compound & space group & method & volume [Å³ per atom] \\
\hline
LiSi$_2$P$_3$ & No. 44 & HISS & 18.7 \\
SnAuYTe$_3$ & No. 11 & r2SCAN+rVV10 & 29.9 \\
TiGaN$_2$ & No. 160 & r2SCAN & 10.4 \\
Ta4V3CrFe4 & P2/m & HSE06 & 13.4 \\